Calculated properties

We ran PBEsol on TaNbO5 [Pmm2] and found that its unit cell volume (Z = 2) is 193.7 Å³ and its volume per atom is 13.84 Å³.
When TaNb3C2N2 [C2/m] is calculated with PBE, the cell volume V is 176.3 Å³ and the number of formula units Z is 2.
When Ba2Ag4O3 [P63/mmc] is calculated with r2SCAN, the unit-cell volume is 352.1 Å³ and the number of atoms in the cell is 18.
We ran PET-OMat-S (machine-learned potential) on TaVMoSi6 [P2] and found that its conventional cell volume is 123.3 Å³ and its number of atoms in the cell is 9.
We ran r2SCAN+rVV10 on SnPt2SeS2 [C2/m] and found that its unit-cell volume (24 atoms) is 491.7 Å³.
When GeSn5N8 [Pm] is calculated with PBE, the unit cell volume (14 atoms) is 227.3 Å³.
We ran HSE06 on trigonal magnesium arsenide and found that its unit cell volume is 105.9 Å³ and its number of formula units Z is 1.
When potassium oxide [Fm-3m] is calculated with PBEsol, the conventional cell volume is 255.7 Å³ and the number of formula units Z is 4.
When Na3CeRh2S6 [C2/m] is calculated with r2SCAN, the unit cell volume (Z = 2) is 470.4 Å³.
When Ti4Co9Al3 [Pm-3m] is calculated with r2SCAN, the conventional cell volume is 197.1 Å³ and the number of formula units Z is 1.
We ran EAM (force field) on Co4Pd3Pt [I4/mmm] and found that its unit cell volume is 208.4 Å³, its number of formula units Z is 2 and its volume per atom is 13.02 Å³.
When W5Si3 [I4/mcm] is calculated with r2SCAN, the unit-cell volume (32 atoms) is 457.0 Å³.
We ran r2SCAN+rVV10 on RbBeP [C2/m] and found that its unit-cell volume (12 atoms) is 290.5 Å³.
When CuGaAl [R-3m] is calculated with r2SCAN, the cell volume (hexagonal axes) is 282.1 Å³ and the number of formula units Z is 6.
When Mg6GeO8 [Fm-3m] is calculated with r2SCAN+D3(BJ)-ATM, the volume of the conventional unit cell (Z = 4) is 584.6 Å³ and the volume per atom is 9.743 Å³.
We ran r2SCAN on ScSn2 [I41/amd] and found that its volume of the unit cell (Z = 8) is 564.5 Å³.
We ran r2SCAN on Ba2BiAs5 [Cm] and found that its conventional cell volume (16 atoms) is 473.8 Å³.
We ran r2SCAN on Ag2AlSn3Ge3 [Pmma] and found that its cell volume V (72 atoms) is 1782 Å³ and its volume per atom is 24.75 Å³.
When Fr2LiCmBr6 [Fm-3m] is calculated with r2SCAN+rVV10, the unit cell volume (40 atoms) is 1373 Å³.
We ran rev-vdW-DF2 on cadmium phosphorus triselenide [P-31m] and found that its unit cell volume is 252.7 Å³ and its number of formula units Z is 1.
We ran HSE06 on chalcopyrite copper gallium sulfide [I-42d] and found that its conventional cell volume (Z = 4) is 302.5 Å³.
When SrSc2ZrO6 [R32] is calculated with SevenNet-0 (machine-learned potential), the cell volume (hexagonal axes) is 389.5 Å³ and the number of atoms in the cell is 30.
We ran PBEsol on SrHOBr [C2/m] and found that its volume of the unit cell (Z = 4) is 322.8 Å³.
We ran MACE-MPA-0 (machine-learned potential) on NbOSe [Cmmm] and found that its unit cell volume is 202.5 Å³, its number of formula units Z is 4 and its volume per atom is 16.88 Å³.
We ran HSE06 on rock-salt ScP [Fm-3m] and found that its conventional cell volume (Z = 4) is 149.5 Å³.
When Ba16TaP7O24N8 [Cm] is calculated with r2SCANh, the cell volume V is 1832 Å³, the number of atoms in the cell is 112 and the volume per atom is 16.36 Å³.
We ran PBEsol on MgHg4S5 [P3m1] and found that its unit-cell volume is 498.7 Å³ and its number of formula units Z is 2.
When Rb2Zn2OSeS [Cm] is calculated with MACE-MPA-0 (machine-learned potential), the cell volume V is 338.7 Å³, the number of atoms in the cell is 14 and the volume per atom is 24.19 Å³.
When Ti4NbMo5 [P4/mmm] is calculated with PET-OMat-S (machine-learned potential), the unit cell volume (10 atoms) is 160.3 Å³ and the volume per atom is 16.03 Å³.
We ran PBE on VTa3Si4 [Pmm2] and found that its conventional cell volume (Z = 1) is 123.3 Å³.
When Zr2Sc4VTe2 [Amm2] is calculated with LDA, the unit cell volume (18 atoms) is 376.2 Å³.
When orthorhombic LaGaO3 [Pnma] is calculated with r2SCAN, the cell volume is 236.4 Å³ and the number of formula units Z is 4.